- tetragonal CSe2 (space group P4_2/mnm, #136): rVV10 (remark: doubtful) hole eff. mass (directional harmonic avg.) 0.958 mₑ
- monoclinic CaO6V2 (space group C2/m, #12): DFT-PBEsol minimum optical phonon frequency ω_min at the Γ point (imaginary modes negative) 107.3 cm⁻¹
- tetragonal Ca5Rh2Sb (space group I4/mcm, #140): DFT-r2SCAN volume 26.9 A^3/atom
- orthorhombic InTi2Zn2 (space group Cmmm, #65): derived from r2SCAN and from the RPA on formation and cohesion (on r2SCAN's orbitals) ΔE_f(RPA) − ΔE_f(DFT) 0.032 eV per atom
- rhombohedral K3O8PtTl3 (space group R-3m, #166): r2SCAN shifted to the HSE06 gap zero-frequency electronic refractive index 2.17, electronic part of the relative permittivity (ε_el) 4.72, RI at 589 nm 2.31, birefringence in the long-wavelength limit 0.302, birefringence at a wavelength of 589 nm 0.397, direct optical absorption onset E_onset at 1 μm⁻¹ 2.77 eV
- hexagonal AlNb2V3 (space group P6_3/mmc, #194): DFT-r2SCAN 400–700 nm absorption cross section per volume of a sphere in water in the small-particle limit 12 μm²/μm³, 700–1350 nm absorption cross section per volume of a sphere in water in the small-particle limit 4.0 μm²/μm³
- orthorhombic Hf3Pd4Si4 (space group Immm, #71): MACE-MPA-0 (machine-learned potential) volume 16.0 A^3/atom
- orthorhombic Ga3HfY (space group Cmcm, #63): DFT-r2SCAN L* 73, CIELAB red-green coordinate a* 2, CIE 1976 b* coordinate 2, C*_ab 3
- orthorhombic KNbO3, electron carriers: r2SCAN with spin–orbit coupling peak relaxation-time-normalized power factor at 300 K with S at least 100 μV K⁻¹ in absolute value 3.7 ×10¹⁰ W/(m K² s)
- triclinic C22H12S2 (space group P1, #1): rVV10 calculated min. direct gap 1.154 eV
- rhombohedral AgAu2Ca4Pt (space group R-3m, #166): DFT-r2SCAN 400–700 nm absorption cross section per volume of a sphere in water in the small-particle limit 32 μm²/μm³, 700–1350 nm absorption cross section per volume of a sphere in water in the small-particle limit 8.9 μm²/μm³
- monoclinic CoGaNi2 (space group C2/m, #12): DFT-r2SCAN Ga quadrupolar coupling magnitude 5.48 MHz, highest Ga NQR frequency 2.74 MHz
- Zn3Pb2SiP6 (space group C2): PBEsol+D3(BJ) (remark: doubtful: it includes the strain energy of another functional's geometry) E_f -0.02 eV per atom
- monoclinic AgRbTe3Zr (space group P2_1/m, #11): r2SCAN+rVV10 electron effective mass m_n* (density of states) 0.97 mₑ, effective density of states in the conduction band at 300 K 2.4e+19 cm⁻³, energy of the next conduction band above the lowest one 0.10 eV, effective mass of holes 0.45 mₑ, valence-band density-of-states effective mass 0.81 mₑ, N_v at 300 K 1.8e+19 cm⁻³
- InGaSb2 (100) [zincblende (110)] deposited on LaFeO3 (100): r2SCAN+rVV10 with HSE06 band edges valence band discontinuity ΔE_v (positive if higher in the film) 2.68 eV, conduction band discontinuity ΔE_c (positive if higher in the film) -0.86 eV
- hexagonal CPtV2 (space group P6_3/mmc, #194): DFT-r2SCAN average net Bader charge per V atom 1.38 e, average net Bader charge per Pt atom -0.98 e, average net Bader charge per C atom -1.78 e
- tetragonal CuSn2 (space group I4/mcm, #140): DFT-r2SCAN smallest copper–copper separation d_min 2.72 Å, nearest-neighbour bond length d(Cu–Sn) 2.87 Å
- monoclinic In4Mg7Sr3 (space group C2/m, #12): DFT-r2SCAN rigidity modulus 22.4 GPa, E 55.6 GPa, Poisson's ratio 0.24, density 3.80 g/cm3, bulk modulus under hydrostatic loading 35.3 GPa, elastic anisotropy (universal index) 1.1
- Ti-Nb-Al-La-O glass (cation ratio Ti:Nb:Al:La = 58:19:14:9): r2SCAN+rVV10 (remark: a learned potential made the glass) density 4.372 g/cm3, E 119.045 GPa, average number of nearest neighbors per cation 5.845, average bond length 2.019 Å, energy of formation -3.252 eV per atom
- Heusler Co2MnSn, (111) face, outermost layer half a plane of Co, subsurface Sn: DFT-r2SCAN work function φ 4.28 eV
- rhombohedral LuO2Rb (space group R-3m, #166), at 300 K: DFT-r2SCAN lattice thermal conductivity κ_L of an individual 100 nm crystallite along the a axis 8.4 W/m-K, phonon thermal conductivity in the b direction inside one 100 nm grain 8.4 W/m-K, lattice thermal conductivity along the c axis within a single 100 nm grain 3.6 W/m-K
- SnGe (space group R-3m), -1% biaxial strain in the (0001) plane: PET-OMat-S (machine-learned potential) strain energy per atom 1.598 meV per atom, average in-plane stress (σ_xx + σ_yy)/2 (tensile > 0) -0.853 GPa
- monoclinic Ge2Si2VW (space group C2/m, #12), on the lattice of TaWGe2Si2: DFT-PBEsol near-Fermi-level density of states (DOS, window half-width ≈ 0.2 eV) 0.378 states/eV per atom, polarization-averaged intraband plasma energy 3.575 eV, direction-averaged ρλ 17.30 10⁻¹⁶ Ω m²
- rhombohedral Ba2NiO12Te3 (space group R-3m, #166): r2SCAN+U largest sphere-integrated spin magnetic moment 1.71 μ_B
- orthorhombic Be2K2O11Si3Zn2 (space group Imma, #74): DFT-r2SCAN frequency of the strongest IR mode 898 cm⁻¹, integrated molar absorption coefficient of the strongest IR band 1300 km/mol, total IR intensity 13219 km/mol, highest polar LO phonon frequency 1145 cm⁻¹
- cubic PdSSn (space group P2_13, #198), at 300 K: DFT-r2SCAN 50% quantile of the κ_L-weighted phonon frequency distribution for a 100 nm grain size 60 cm⁻¹, 90% quantile of the κ_L-weighted phonon frequency distribution for a 100 nm grain size 109 cm⁻¹
- Al3BN2P2 (space group P-4m2), +2.4% biaxial strain in the (001) plane, other dimensions held: DFT-HSE06 minimum optical phonon frequency ω_min at the Γ point (imaginary modes negative) 186.2 cm⁻¹
- Ga2Si4O11 (space group P-1): DFT (LDA) m_e* 0.50 mₑ
- tetragonal CaMn2O5S2Sr3 (space group I-4m2, #119): DFT-r2SCAN 3d orbital population per Mn atom (occupied states) 5.0, mean energy of the filled manganese 3d states measured from the valence band edge -2.94 eV, 2p orbital population per O atom (occupied states) 5.2, mean energy of the filled oxygen 2p states measured from the valence band edge -3.32 eV, 3p orbital population per S atom (occupied states) 5.4, mean energy of the filled sulfur 3p states measured from the valence band edge -1.99 eV
- V (110)/Sr-ended SrHfO3 (010) (orthorhombic perovskite type): r2SCAN+rVV10 (remark: this method failed a lab check: a work of adhesion's change between two substrates) ideal work of separation 1.50 J/m^2, metal–substrate work of adhesion W_a (not exceeding 2σ_metal) 1.50 J/m^2, contact angle θ 119 °
- SmIrSb (space group Pnma): DFT-r2SCAN elastic modulus c11 182 GPa, elastic modulus c12 75.7 GPa, elastic modulus c13 84.8 GPa, elastic modulus c22 213 GPa, elastic modulus c23 136 GPa, elastic modulus c33 207 GPa
- orthorhombic ordered Ga0.75Al0.25P0.25As0.75 (space group Pmm2, #25), +3% biaxial strain in the (001) plane, other dimensions held: PET-OMAD-S (machine-learned potential) strain energy per atom 17.80 meV per atom, average in-plane stress (σ_xx + σ_yy)/2 (tensile > 0) 4.034 GPa